Calculations on Al₂Cu₂SeSTe₂ (C2) with DFT (r2SCAN) yield a cell volume V of 376.1 Å³ and a number of formula units Z of 2.
Calculations on Ti₂Li₂O₅ (P2/m) with DFT-LDA yield a unit cell volume (Z = 2) of 167.4 Å³.
With DFT (r2SCAN), we obtain for NbCo2B2 (Fmmm) a unit-cell volume (Z = 4) of 190.9 Å³.
Calculations on TiNbInC (P63mc) with DFT (r2SCAN) yield a volume of the conventional unit cell of 122.5 Å³, a number of formula units Z of 2 and a volume per atom of 15.31 Å³.
Calculations on AlScO₃ (R3c) with DFT (PBE) yield a unit cell volume (hexagonal axes, 30 atoms) of 300.2 Å³ and a volume per atom of 10.01 Å³.
With DFT (r2SCAN), we obtain for TiTaRuCu (F-43m) a cell volume (Z = 4) of 239.6 Å³.
Calculations on HgLiRbF₆ (P312) with DFT (PBEsol) yield a volume of the conventional unit cell (Z = 1) of 155.8 Å³ and a volume per atom of 17.31 Å³.
Calculations on Tl₃CaO (P4/mmm) with r2SCAN+rVV10 yield a unit-cell volume (15 atoms) of 345.2 Å³.
With r2SCAN+rVV10, we obtain for AlV₂C (R3̄m) a cell volume V (hexagonal axes) of 144.3 Å³ and a number of formula units Z of 3.
With DFT (PBEsol), we obtain for NdIr3B2 (P6/mmm) a unit cell volume of 80.94 Å³ and a number of atoms in the cell of 6.
Calculations on AlIn₂AsSb₂ (P3m1) with DFT-LDA yield a cell volume V of 179.2 Å³ and a number of formula units Z of 1.
Calculations on GeSb₂SeTe₃ (R3m) with rev-vdW-DF2 yield a volume of the conventional unit cell (hexagonal axes) of 625.0 Å³ and a number of formula units Z of 3.
With DFT (PBEsol), we obtain for Ru₃Sb (Pm3̄m) a volume of the unit cell (4 atoms) of 59.46 Å³.
Calculations on Sb4SeTe5 (Imm2) with DFT (PBEsol) yield a unit-cell volume of 594.8 Å³ and a number of atoms in the cell of 20.
Calculations on NbNi4Ir (F-43m) with DFT (r2SCAN) yield a unit-cell volume (Z = 4) of 288.5 Å³ and a volume per atom of 12.02 Å³.
With PET-OMAD-S (machine-learned potential), we obtain for AlCuHf₂ (Amm2) a volume of the unit cell (Z = 2) of 141.0 Å³.
With DFT-LDA, we obtain for cubic PbCsF₃ a unit cell volume of 104.1 Å³ and a number of formula units Z of 1.
Calculations on La₆Sr₂O₉ (R3̄m) with DFT (r2SCAN) yield a unit cell volume (hexagonal axes) of 965.4 Å³, a number of atoms in the cell of 51 and a volume per atom of 18.93 Å³.
With r2SCAN+rVV10, we obtain for HgMg₂Te₃ (Cc) a unit cell volume (24 atoms) of 811.4 Å³.
With r2SCAN+rVV10, we obtain for Am₂OI₃ (C2/m) a unit-cell volume of 770.9 Å³ and a number of atoms in the cell of 24.
With AM05, we obtain for ZrHfN2 (P-6m2) a volume of the conventional unit cell (4 atoms) of 46.10 Å³ and a volume per atom of 11.53 Å³.
Calculations on Ga2F3 (C2/m) with DFT (r2SCAN) yield a cell volume (Z = 4) of 284.6 Å³.
Calculations on Ir₃Co (Pm3̄m) with DFT (PBEsol) yield a cell volume V of 52.57 Å³ and a number of formula units Z of 1.
With SCAN, we obtain for 2H-Au a volume of the unit cell of 34.26 Å³, a number of atoms in the cell of 2 and a volume per atom of 17.13 Å³.
Calculations on CaCl2-type CaBr₂ with MACE-MPA-0+D3(BJ) (machine-learned potential) yield a volume of the unit cell (Z = 2) of 190.9 Å³.
Calculations on GaB₂P₃ (Cmc2₁) with DFT (PBEsol) yield a unit cell volume of 341.3 Å³ and a number of atoms in the cell of 24.
Calculations on GaGd₃C (Pm3̄m) with PBEsol+U yield a volume of the conventional unit cell of 115.6 Å³ and a number of formula units Z of 1.
Calculations on rucklidgeite (PbBi2Te4) (R-3m) with DFT-LDA yield a conventional cell volume (hexagonal axes) of 690.4 Å³ and a number of formula units Z of 3.
Calculations on Li4MgGa (P6/mmm) with DFT (r2SCAN) yield a cell volume of 103.0 Å³, a number of atoms in the cell of 6 and a volume per atom of 17.16 Å³.
Calculations on Zr₂Ta₃TiN₆ (R32) with BLYP yield a cell volume (hexagonal axes, Z = 3) of 412.0 Å³.
With PET-OMAD-S (machine-learned potential), we obtain for SnZrC₂ (P3m1) a unit cell volume (4 atoms) of 64.21 Å³ and a volume per atom of 16.05 Å³.
With r2SCAN0, we obtain for Nb₂Tl₄S₁₁ (P1̄) a unit cell volume of 916.0 Å³ and a number of formula units Z of 2.